DFT results

trigonal Rb2MgNiH6 in P-3m1
functional: r²SCAN
net magnetic moment per formula unit: 0.00 μB

cubic Zr3Al2O in P4132
functional: r²SCAN
magnetic moment per formula unit: 0.00 μB